Calculated properties

compound	symmetry	theory	remark	net magnetic moment [μB per formula unit]
Yb9Sn3O2	P-3m1	r2SCAN meta-GGA	-	0.00
LuTe	P63/mmc	r²SCAN+rVV10	-	0.00
MnPt₃Se₈	C2/m	HSE06 hybrid DFT	another spin order may be lower	3.14
MnGa(AsO₄)₂	I4̄	HSE06 hybrid DFT	the magnetic order is undecided	4.00